Calculated properties

We ran DFT (PBE) on Bi2VSbO8 (No. 82) and found that its cell volume V is 327.8 Å³ and its number of formula units Z is 2.
We ran MACE-MPA-0 (machine-learned potential) on PbO (Fm-3m) and found that its cell volume V (8 atoms) is 146.6 Å³.
We ran DFT (PBEsol) on Cs2SnGeF2Br4 (Pm) and found that its cell volume V is 295.1 Å³ and its number of atoms in the cell is 10.
We ran PET-OMAD-S+D3(BJ) (machine-learned potential) on tantalum pentoxide (No. 59) (remark: doubtful) and found that its cell volume V (14 atoms) is 191.2 Å³.
We ran DFT (LDA) on NiMo (No. 221) and found that its cell volume V (2 atoms) is 25.25 Å³.
When ScAu2 (No. 139) is calculated with r²SCAN0, the cell volume V (Z = 2) is 108.7 Å³ and the volume per atom is 18.12 Å³.
When KLiIrCl6 (P312) is calculated with MACE-MPA-0 (machine-learned potential), the cell volume V is 257.2 Å³, the number of formula units Z is 1 and the volume per atom is 28.57 Å³.
We ran r²SCAN+rVV10 on LaY2Te4 (No. 63) and found that its cell volume V is 925.7 Å³ and its number of formula units Z is 4.
We ran DFT (r2SCAN) on Mg5Rh6As (No. 71) and found that its cell volume V (Z = 2) is 346.8 Å³ and its volume per atom is 14.45 Å³.
We ran DFT (PBE) on nickel carbide (No. 167) and found that its cell volume V (hexagonal axes, Z = 6) is 237.4 Å³ and its volume per atom is 9.890 Å³.
We ran DFT (r2SCAN) on CsTaS3 (No. 186) and found that its cell volume V is 287.6 Å³ and its number of formula units Z is 2.
When BaCuGaSi2 (No. 119) is calculated with HISS, the cell volume V is 197.1 Å³, the number of formula units Z is 2 and the volume per atom is 19.71 Å³.
We ran DFT (r2SCAN) on YHf4S8 (No. 166) and found that its cell volume V (hexagonal axes) is 862.3 Å³ and its number of formula units Z is 3.
We ran LAK on MgTiIr2 (No. 225) and found that its cell volume V (Z = 4) is 237.4 Å³ and its volume per atom is 14.84 Å³.
We ran r²SCAN+U on Ag5Cu2F12 (Cm) and found that its cell volume V (Z = 2) is 509.6 Å³.
We ran PBE+U on Ca2ScMnO5 (No. 46) and found that its cell volume V is 491.4 Å³ and its number of atoms in the cell is 36.